First-principles data

r²SCAN+rVV10 gives Rb3Nd2TbS6 [C2/m] a unit cell volume of 681.8 Å³ and a number of atoms in the cell of 24.
r2SCAN gives Ca4Au4AsP3 [Imm2] a unit cell volume of 508.7 Å³ and a number of formula units Z of 2.
r2SCAN predicts that LiMnO2 (lithium manganese(III) oxide) [P2/c] has a unit cell volume of 73.01 Å³ and a number of formula units Z of 2.
r2SCAN gives LiLu2AgMg8S12 [P2/m] a unit cell volume (24 atoms) of 445.9 Å³ and a volume per atom of 18.58 Å³.
PET-MAD-S 1.6 (machine-learned potential) predicts that ordered Ta0.5Nb0.5C [P-6] has a unit cell volume (12 atoms) of 147.2 Å³ and a volume per atom of 12.27 Å³.
PBEsol gives YSb2O4Cl [P4/mmm] a unit cell volume (8 atoms) of 121.4 Å³.
r²SCAN+rVV10 gives Ca2Cu2OI5 [C2/m] a unit cell volume (Z = 4) of 1198 Å³.
r2SCAN gives Sc2PdGa3 intermetallic [P3m1] a unit cell volume of 108.0 Å³ and a number of atoms in the cell of 6.
PBEsol gives MgNiAl2 [Cmcm] a unit cell volume (16 atoms) of 247.9 Å³.
HSE06 gives K2SrZnBi2 intermetallic [R-3m] a unit cell volume (hexagonal axes, 18 atoms) of 712.4 Å³.
optB88-vdW gives Cs2PtI3F3 [Fmm2] a unit cell volume of 1173 Å³ and a number of formula units Z of 4.
PBE gives cubic perovskite BTO a unit cell volume (Z = 1) of 65.98 Å³.
PBEsol gives the potassium lithium zinc telluride KLiZnTe2 [P3m1] a unit cell volume (Z = 1) of 143.0 Å³ and a volume per atom of 28.60 Å³.
PBEsol+D3(BJ) gives Ga2Te5 [I4/m] a unit cell volume of 391.6 Å³, a number of formula units Z of 2 and a volume per atom of 27.97 Å³.
r²SCAN+rVV10 predicts that AgIn2SbTe2 [I-4m2] has a unit cell volume (12 atoms) of 406.6 Å³ and a volume per atom of 33.88 Å³.
r2SCAN gives the samarium cobalt boride SmCo4B [P6/mmm] a unit cell volume (12 atoms) of 150.1 Å³.
PBEsol gives Ti2Ta2Cr intermetallic [P-1] a unit cell volume (5 atoms) of 79.02 Å³.
MACE-MPA-0 (machine-learned potential) gives Zn3HgTe4 [P-43m] a unit cell volume of 252.3 Å³ and a number of atoms in the cell of 8.
r2SCAN gives CrRh5 [Cmmm] a unit cell volume (12 atoms) of 163.3 Å³.
HSE06 gives ZrVCr4 intermetallic [F-43m] a unit cell volume of 320.9 Å³ and a number of formula units Z of 4.
r2SCAN predicts that the hafnium vanadium nickel germanide HfVNi2Ge4 [P4mm] has a unit cell volume of 118.0 Å³ and a number of formula units Z of 1.
rev-vdW-DF2 gives the mercury manganese chloride HgMnCl6 [C2/m] a unit cell volume of 380.6 Å³ and a number of atoms in the cell of 16.
rev-vdW-DF2 gives Hf2VS2Se4 [Cm] a unit cell volume (18 atoms) of 399.5 Å³ and a volume per atom of 22.19 Å³.
r2SCAN gives SrMg4S3O2 [Cm] a unit cell volume of 326.5 Å³ and a number of formula units Z of 2.
r2SCAN predicts that Sr2Ca2Mg3 [Cmmm] has a unit cell volume of 515.9 Å³, a number of atoms in the cell of 14 and a volume per atom of 36.85 Å³.
PBEsol predicts that half-Heusler MgPdSb has a unit cell volume (Z = 4) of 246.1 Å³.
r2SCAN predicts that Sc3PtZn2 intermetallic [P-3m1] has a unit cell volume (Z = 1) of 108.7 Å³.
rev-vdW-DF2 predicts that W2VMoS2Te5Se [P1] has a unit cell volume (12 atoms) of 277.6 Å³.
PBEsol gives TiO2 [P6222] a unit cell volume of 177.0 Å³ and a number of formula units Z of 3.
PBEsol predicts that NbTiMo intermetallic [I4mm] has a unit cell volume (Z = 2) of 97.37 Å³ and a volume per atom of 16.23 Å³.
LDA predicts that YC2 (yttrium dicarbide) [P6/mmm] has a unit cell volume (Z = 1) of 28.24 Å³ and a volume per atom of 9.415 Å³.
PBEsol predicts that the barium zirconium titanium oxide Ba2ZrTiO6 [Amm2] has a unit cell volume of 276.6 Å³, a number of atoms in the cell of 20 and a volume per atom of 13.83 Å³.